Calculated properties

LuO8PSbY (space group I-4m2)
functional: HISS
computed energy band gap: 5.82 eV